Computed values

Sr$_2$Pd$_4$InSi$_3$ [P$\bar{4}$m2] | r2SCAN meta-GGA | imaginary part of the interband dielectric function at 3 eV 4.0 | imaginary part of the interband dielectric function at 5 eV 5.5
GSO (Gd$_2$SiO$_5$), (100) face | r2SCAN meta-GGA | specific surface energy 0.85 J m-2
C$_{24}$H$_{16}$Br$_4$Cu$_2$FeN$_8$ [P$\bar{1}$] | r²SCAN+rVV10 | nearest-neighbour bond length d(C–H) 1.08 Å | nearest-neighbour bond length d(C–N) 1.17 Å | first-neighbor distance r(C–C) 1.38 Å | nearest-neighbour bond length d(Cu–C) 1.87 Å | nearest-neighbour bond length d(C–Br) 1.90 Å | nearest-neighbour bond length d(Fe–N) 1.90 Å
La2ZnGe3 [Fmmm] | r2SCAN meta-GGA | reflectance dip wavelength 450 nm | reflectivity at the bottom of the spectral dip 42 %
In2SnGeAs2 [P1] | r2SCAN meta-GGA | volume per atom 25.8 Å³/atom
Mn$_2$Ga$_2$Ge(310) surface [C2/m] | r2SCAN meta-GGA | workfunction 4.55 eV
La$_3$Au$_7$Ge$_4$ [C2/m] | HSE06 hybrid DFT | computed energy gap 0.00 eV
MgZnPtO$_4$ [Imma] | r2SCAN meta-GGA | E$_{coh}$ (SOC) 4.47 eV/atom
TiSn$_3$S$_7$Se [R3m] | PET-MAD-S 1.6 (machine-learned potential) | polycrystalline shear modulus in the Voigt-Reuss-Hill approximation 27.40 GPa | VRH Young's modulus 68.66 GPa | elastic stiffness constant C$_{11}$ 83.31 GPa | elastic stiffness constant C$_{12}$ 28.05 GPa | elastic stiffness constant C$_{13}$ 24.18 GPa | elastic stiffness constant C$_{33}$ 97.95 GPa
defect chalcopyrite ZnGa2S4 [I-4], Zn vacancy | HSE06 hybrid DFT (remark: further charges may be stable) | transition level (+2/+4) above E$_v$ 0.34 eV | transition level (+2/+4) below E$_c$ 3.21 eV
Pd$_{1-x}$Au$_x$ (x = 0.254) [Fm$\bar{3}$m], substitutionally disordered alloy | r2SCAN meta-GGA | ΔE$_{mix}$ -41.4 meV atom⁻¹ | Ω (regular solution model) -0.218 eV per shared site | net spin moment m$_s$ 0.21 μB/atom | density ρ 13.78 g cm⁻³ | excess volume over the linear Vegard interpolation between end members 0.0 %
Na$_3$AgO$_2$ [Ibam], missing silver atom | r²SCAN with HSE06 band edges (remark: further charges may be stable) | ZPL position for electron capture by a center of charge 0 1.41 eV | Franck-Condon shift d$_{FC}$ for capture of an electron by a center of charge 0 0.52 eV | mean phonon energy E$_{ph}$ for capture of an electron by the 0 charge state 38 meV | HR factor S, lower limit (e⁻ capture, charge state 0) 13.5 | classical barrier for nonradiative electron capture in the 0 charge state 0.38 eV | free-to-bound emission peak (radiative electron capture, initial q = 0) 0.89 eV